Calculated properties

- MoO2Cl2·H2O [Pmn2_1, orthorhombic]: DFT-r2SCAN calculated density 2.86 g/cc, formation energy with respect to competing phases -2 meV/atom, cohesive energy per atom 4.09 eV per atom
- Bi2SnS4 [R-3m, rhombohedral]: DFT-r2SCAN calculated density 5.94 g/cc, formation energy with respect to competing phases 45 meV/atom, cohesive energy per atom 3.21 eV per atom
- Rb2ZnF6 [Fm-3m, cubic]: DFT-r2SCAN calculated density 3.83 g/cc, cohesive energy per atom 3.17 eV per atom
- Li3Sr2Al [P6_3/mmc, hexagonal]: DFT-PBE calculated density 2.20 g/cc, formation energy with respect to competing phases 15 meV/atom, cohesive energy per atom 1.99 eV per atom, density of states at the Fermi level 0.67 per eV per atom
- Ba4Co2Sc2O11 [Cm, monoclinic]: r²SCAN+U calculated density 5.38 g/cc, formation energy with respect to competing phases -10 meV/atom
- K2IrH7 [Imm2, orthorhombic]: DFT-r2SCAN calculated density 3.18 g/cc, cohesive energy per atom 2.92 eV per atom
- Li6TeO6 [R-3, rhombohedral], NM calculation: DFT-PBE calculated density 3.21 g/cc, cohesive energy per atom 4.17 eV per atom
- CsCaCl3 [I4/mcm, tetragonal]: r²SCAN+rVV10 calculated density 3.00 g/cc, cohesive energy per atom 4.08 eV per atom; vs measured: CsCaCl3 (Pm-3m): density 2.9 g/cm³
- Zr3Os4CuBe [C2/m, monoclinic]: DFT-r2SCAN calculated density 12.85 g/cc, cohesive energy per atom 6.72 eV per atom, density of states at the Fermi level 0.80 per eV per atom
- CsFeSe2 [I-4m2]: r²SCAN+rVV10 calculated density 5.03 g/cc, formation energy with respect to competing phases 109 meV/atom, cohesive energy per atom 3.64 eV per atom
- cubic Laves phase LaAl2: DFT-r2SCAN calculated density 4.76 g/cc, formation energy with respect to competing phases -65 meV/atom, cohesive energy per atom 4.25 eV per atom, density of states at the Fermi level 0.62 per eV per atom; vs measured: density 4.74 g/cm³ (X-ray density)
- CsCl2 [R-3m, rhombohedral]: DFT-PBE calculated density 2.23 g/cc, formation energy with respect to competing phases 29 meV/atom, cohesive energy per atom 2.57 eV per atom